[r2SCAN] intermetallic HfV2 (I4122): E_hull = 29 meV/atom, crystal binding energy relative to isolated atoms = 5.21 eV per atom, total density of states (TDOS) at EF = 1.24 per eV per atom, bare linear specific-heat coefficient γb = 8.76 mJ/(mol K²), density ρ = 9.26 g/cm^3, SOC-corrected formation energy = 0.024 eV per atom [expt.: HfV2 (Laves C15, Fd-3m): density = 9.3 g/cm³; HfV2 (Laves phase, Fd-3m): Sommerfeld coefficient = 65.1 mJ/(mol K²)]
[r2SCAN] intermetallic CrRhPd2 (P4/mmm): E_hull = 74 meV/atom, crystal binding energy relative to isolated atoms = 4.37 eV per atom, total density of states (TDOS) at EF = 1.24 per eV per atom, bare linear specific-heat coefficient γb = 11.68 mJ/(mol K²), density ρ = 10.63 g/cm^3